[r2SCAN+rVV10] Ag2CdSiTe2Se2 [C2]: net magnetic moment = 0.00 μB/formula unit
[HISS] WV2IrO8 [Imm2] (remark: another spin order may be lower): net magnetic moment = 3.0 μB/formula unit
[r²SCAN] Ce2Cr4Al3C3 [C2/m]: net magnetic moment = 0.00 μB/formula unit
[vdW-DF2] Co2PdNi [P-6m2] (remark: another spin order may be lower): net magnetic moment = 4.44 μB/formula unit
[r²SCAN] MnRu2Zn [R-3m]: net magnetic moment = 0.00 μB/formula unit
[r²SCAN] W4Cr [R-3m]: net magnetic moment = 0.00 μB/formula unit
[r²SCAN] HoMnB4 [Pbam] (remark: 4f moments left out): net magnetic moment = 0.00 μB/formula unit
[r²SCAN] Sc3AgS [Pnma]: net magnetic moment = 0.00 μB/formula unit
[r²SCAN] RbCrS2 [R-3m]: net magnetic moment = 3.0 μB/formula unit
[LDA+U] LiTiTe2 [P-3m1]: net magnetic moment = 1.00 μB/formula unit
[r²SCAN] CsCl-type caesium fluoride [Pm-3m]: net magnetic moment = 0.00 μB/formula unit
[HSE] BaCa4Cu2N4 [P4/ncc]: net magnetic moment = 0.00 μB/formula unit
[r2SCAN+U] LiMoO2 [I41/amd]: net magnetic moment = 0.00 μB/formula unit
[HSE] Cu2Ni2MnF10 [P42/mnm]: net magnetic moment = 0.00 μB/formula unit
[r2SCAN+rVV10] CdGa4Sb4Se [R3m]: net magnetic moment = 0.00 μB/formula unit
[r²SCAN] YWB4 [Immm]: net magnetic moment = 0.00 μB/formula unit
[r2SCAN+rVV10] CsInCrSe3 [Cmcm]: net magnetic moment = 0.00 μB/formula unit
[r²SCAN] V2Co2Pd [P4/mbm]: net magnetic moment = 0.00 μB/formula unit
[r²SCAN] MnNi5 [P2/m]: net magnetic moment = 7.29 μB/formula unit
[r2SCAN+rVV10] Tl3Sr2USe6 [C2/m]: net magnetic moment = 0.00 μB/formula unit
[r²SCAN] Ti6MnAl2 [P-62m]: net magnetic moment = 0.00 μB/formula unit
[GGA-PBEsol] CoNi5 [Cmmm]: net magnetic moment = 4.83 μB/formula unit
[r²SCAN] PbBiAuF8 [I-4]: net magnetic moment = 0.00 μB/formula unit
[r2SCAN+rVV10] PbSn2PoTe2 [P3m1]: net magnetic moment = 0.00 μB/formula unit